formula  space group  method  result
ScZnTl  P63/mmc  r2SCAN+D3(BJ)-ATM  conventional cell volume (6 atoms) 119.6 Å³; volume per atom 19.94 Å³
TaReBe  Cmcm  DFT (r2SCAN)  volume of the unit cell (Z = 8) 333.6 Å³; volume per atom 13.90 Å³
Mo2Co3Ni3  P-6m2  DFT-PBEsol  cell volume V 89.87 Å³; number of atoms in the cell 8
CoPt<sub>2</sub>Ni<sub>3</sub>GeSi<sub>5</sub>  Pmm2, orthorhombic  MACE-MPA-0 (machine-learned potential)  cell volume V 154.6 Å³; number of atoms in the cell 12; volume per atom 12.89 Å³
AcZr35  P-6m2  DFT (r2SCAN)  volume of the unit cell 859.7 Å³; number of formula units Z 1
Sc6As5Se  C2/m  DFT (r2SCAN)  cell volume (24 atoms) 491.6 Å³
L12 TmAl<sub>3</sub>  -  DFT (r2SCAN)  conventional cell volume (Z = 1) 73.80 Å³
La<sub>2</sub>Pt<sub>2</sub>O<sub>7</sub>  Fd-3m, cubic  DFT (r2SCAN)  cell volume 1171 Å³; number of atoms in the cell 88; volume per atom 13.31 Å³
ScRhPdCd  F-43m, cubic  r2SCAN+rVV10  conventional cell volume 263.1 Å³; number of atoms in the cell 16
cobalt(II) telluride (CoTe)  P6<sub>3</sub>/mmc, hexagonal  LAK  cell volume (4 atoms) 73.57 Å³
RuIr<sub>2</sub>  P-3m1, trigonal  DFT (r2SCAN)  unit cell volume (3 atoms) 41.91 Å³
Ti3CoPd2Ge3  Amm2  SevenNet-0 (machine-learned potential)  cell volume (18 atoms) 273.1 Å³; volume per atom 15.17 Å³
SrSnS2  Cm  DFT (LDA)  cell volume V (Z = 2) 199.4 Å³; volume per atom 24.93 Å³
MgInAlO<sub>4</sub>  Imma, orthorhombic  PET-MAD-S 1.6 (machine-learned potential)  unit cell volume 310.9 Å³; number of formula units Z 4; volume per atom 11.10 Å³
post-perovskite ferric oxide  -  rigid-ion Morse (force field)  conventional cell volume 179.1 Å³; number of formula units Z 4
Pd<sub>5</sub>B  I4/mmm, tetragonal  DFT-PBE  unit cell volume 171.4 Å³; number of atoms in the cell 12; volume per atom 14.29 Å³